With r²SCAN, we obtain for the Zr-Co-Ni compound Zr₆Co₂Ni in #71 a Curie point T_c of 46 K, a T_ord (mean field) of 57 K and a Curie–Weiss θ of 57 K.

Calculations on Sr3Bi2O8 in R-3m with mBJ yield a computed smallest direct gap of 2.815 eV.